{"compound": "orthorhombic hafnium nickel silicide (HfNiSi)", "space_group": "Pnma", "method": "r²SCAN", "colour CIELAB (L*)": 76, "colour CIELAB (a*)": 1, "colour CIELAB (b*)": 4, "colour CIELAB (C*)": 5}
{"compound": "monoclinic Na₂CuAsO₇C", "space_group": "P2₁/m", "method": "r²SCAN", "mean Bader basin volume (Na) [Å³]": 8.5, "mean Bader basin volume (Cu) [Å³]": 8.3, "mean Bader basin volume (C) [Å³]": 3.3, "mean Bader basin volume (As) [Å³]": 7.8, "mean Bader basin volume (O) [Å³]": 16.1}
{"compound": "monoclinic BaZn₂As₂O₈", "space_group": "P2₁/c", "system": "Mo at the As position, site 4e at 0.45 0.7 0.07", "method": "HSE", "transition level above valence band (+1/0) [eV]": 4.11, "transition level below conduction band (+1/0) [eV]": 1.08}
{"compound": "tetragonal cadmium zinc sulfide (CdZnS₂)", "space_group": "P4̄m2", "system": "-0.8% uniaxial strain along [001]", "method": "GGA-PBEsol", "lowest optical phonon at the zone centre (negative if imaginary) [cm⁻¹]": 67.46}
{"compound": "Mg2Ag3Zn3", "space_group": "Pmmm", "method": "r²SCAN", "elastic constant (C11) [GPa]": 114, "elastic constant (C12) [GPa]": 54.5, "elastic constant (C13) [GPa]": 79.7, "elastic constant (C22) [GPa]": 118, "elastic constant (C23) [GPa]": 75.2, "elastic constant (C33) [GPa]": 84.3}
{"compound": "orthorhombic Ru-Co compound RuCo₅", "space_group": "Cmmm", "method": "OFR2", "net moment [μB/atom]": 1.61}
{"compound": "triclinic cadmium iron neptunium oxide (Cd₂FeNpO₆)", "space_group": "P1̄", "method": "r2SCAN+U", "mean electron mass [m_e]": 4.10}
{"compound": "Sr2TiMoO6", "space_group": "C2/m", "system": "(100) surface, ending in 2 O over Sr2TiMoO2", "method": "r2SCAN+U", "outer atoms move out from slab middle (O) [Å]": -0.20}